DFT results

NaCa2InCl8 (P2/m) by r2SCAN+rVV10 -> E_form -2.22 eV per atom
monoclinic AgMn3(H2AsO4)(AsO4)2 (C2/c, No. 15) by r2SCAN+U shifted to the HSE06 gap -> direct absorption edge (α = 1 μm⁻¹) 3.82 eV, theoretical E_onset − Eg 0.84 eV, direct absorption edge (α = 10 μm⁻¹) 5.34 eV, direct contribution to the absorption coefficient at 589 nm 0.00 per μm, theoretical maximum power conversion efficiency of a 0.5 μm thick solar cell from direct absorption 0.6 %